Ba2LaRu0.25Bi0.75O6 [P-1], substitutionally disordered alloy by r²SCAN -> energy of mixing 3.9 meV atom⁻¹, alloy interaction parameter 0.208 eV per shared site, density ρ 6.88 g cm⁻³, volume expansion relative to Vegard's rule -0.1 %
ZrRh0.25Co0.75P [Pnma], substitutionally disordered alloy by r²SCAN -> energy of mixing 11.5 meV atom⁻¹, alloy interaction parameter 0.184 eV per shared site, density ρ 7.50 g cm⁻³, volume expansion relative to Vegard's rule 0.2 %
Sr2Cu0.25Pd0.75O3 [Immm], substitutionally disordered alloy by r²SCAN -> energy of mixing -3.4 meV atom⁻¹, alloy interaction parameter -0.108 eV per shared site, total spin moment per atom 0.00 μB per atom, density ρ 5.92 g cm⁻³, volume expansion relative to Vegard's rule 0.0 %
Cu2Cd0.5Mg0.5SiSe4 [Pmn21], random alloy by r²SCAN -> energy of mixing 0.4 meV atom⁻¹, alloy interaction parameter 0.013 eV per shared site, density ρ 5.05 g cm⁻³, volume expansion relative to Vegard's rule 0.0 %